Al4P2AsSb [Pmm2]
functional: DFT-LDA
unit cell volume (8 atoms): 179.7 Å³
volume per atom: 22.46 Å³

Pb3 S1 Sn1 Te3 [Pmm2]
functional: GGA-PBEsol
unit cell volume: 251.4 Å³
number of atoms in the cell: 8
volume per atom: 31.42 Å³

ZnGeO3 ilmenite
functional: r2SCAN-L
volume of the conventional unit cell (hexagonal axes): 301.5 Å³
number of formula units Z: 6

Ag1 Cl6 Cs2 Sc1 [Fm-3m]
functional: r2SCAN+rVV10
unit cell volume: 1117 Å³
number of formula units Z: 4

Gd2W2O9 [Pbcn]
functional: r2SCAN meta-GGA
unit-cell volume: 693.2 Å³
number of formula units Z: 4
volume per atom: 13.33 Å³

ordered InP0.2As0.6Sb0.2 [Imm2]
functional: r2SCAN meta-GGA
unit-cell volume: 583.8 Å³
number of atoms in the cell: 20

Cr5B2 [Cmmm]
functional: r2SCAN meta-GGA
unit cell volume (70 atoms): 711.9 Å³
volume per atom: 10.17 Å³

Sc1 Te6 Zr2 [P-31m]
functional: GGA-PBE
unit cell volume (Z = 1): 285.9 Å³

MgScGe2 [Amm2]
functional: GGA-PBEsol
unit cell volume (8 atoms): 151.0 Å³

Sr2Ge [Pnma]
functional: vdW-DF-cx
unit cell volume (12 atoms): 389.2 Å³
volume per atom: 32.43 Å³

O6 Ti1 W1 Zn1 [Cm]
functional: DFT-LDA
cell volume V: 203.8 Å³
number of formula units Z: 2
volume per atom: 11.32 Å³

LaAlF6 [Fm-3m]
functional: AM05
cell volume: 575.2 Å³
number of atoms in the cell: 32